Simulation summary

When Ga2GeS (space group I-42d) (T = 300 K) is calculated with r²SCAN, the median phonon MFP for thermal transport is 110 nm, the median phonon group velocity (heat-carrying modes) is 2.5 km s⁻¹ and the τ_median of heat-conducting phonons is 41 ps.